compound & space group & method & permittivity at 633 nm (ε1) & permittivity at 633 nm (ε2) \\
\hline
Ca2Sc2Bi2P & I4/mmm & r²SCAN+rVV10 & 8.4 & 11 \\
Rh4ZnAl5 & P4/mmm & r²SCAN & -3.1 & 19 \\
VSi2 & Fddd & r²SCAN & 14 & 24 \\
Ti5CuBi3 & P6_3/mcm & r²SCAN & 2.8 & 18 \\
Pt5Cu3 & P1 & r²SCAN & -17 & 24 \\
SrRuSi & P4/nmm & r²SCAN & 2.5 & 7.2 \\
Ho5Ni2Sb & I4/mcm & r²SCAN & -1.8 & 17 \\
BaZr4S8 & R-3m & r²SCAN+rVV10 & 5.9 & 0.21 \\
Y5CoAg2 & Pbam & r²SCAN & -4.0 & 17 \\
antiperovskite Yb3SnO & - & r²SCAN & 5.3 & 11 \\
CaLa3Zn2 & Pmc2_1 & r²SCAN & -8.7 & 22 \\
BaAu2In2 & I4/mmm & r²SCAN & -10 & 16 \\
MgZnGa6 & P4/mmm & r²SCAN & -56 & 20 \\
LaTiAs & P4/nmm & r²SCAN & 2.7 & 13 \\
Ca5Au2 & C2/c & r²SCAN & -8.3 & 9.4 \\
Ir2FeSi & P4/mmm & r²SCAN & 4.7 & 18 \\
Pd7InGa2 & I4/mmm & r²SCAN & -7.0 & 21 \\
Ca2LaCu6 & P6/mmm & r²SCAN & -9.8 & 10 \\
Na2Sn3Te6 & C2/m & r²SCAN+rVV10 & 9.1 & 6.6 \\
Hf5In2Al & I4/mmm & r²SCAN & 1.9 & 20 \\
CuZn6Ga2 & Immm & r²SCAN & -15 & 13 \\
CaIrIn & P-62m & r²SCAN & -1.6 & 20 \\
Rh2AgSn2 & P4/mbm & r²SCAN & 2.8 & 17 \\
AuAs & P4_2/mmc & r²SCAN & 4.9 & 17 \\
Sr2InGa2 & C2/m & r²SCAN & 3.1 & 23 \\
Sr3Au4Ge4 & Immm & r²SCAN & -8.0 & 12 \\
H2Te & P2_1/m & r²SCAN+rVV10 & -5.8 & 0.98 \\
Sr2Pt4ZnGe3 & P-4m2 & r²SCAN & -7.2 & 12 \\
Ti10Sb7 & P-31m & r²SCAN & -0.10 & 16 \\
Ba2PtAu3 & Pmm2 & r²SCAN & 3.7 & 11 \\
Ba2MgAg & Cmcm & r²SCAN & -6.5 & 14 \\
BaGaSn3 & I4mm & r²SCAN & 2.0 & 25 \\